ErPtZn in Pnma, orthorhombic | DFT-r2SCAN | volume of the conventional unit cell 226.2 Å³ | number of formula units Z 4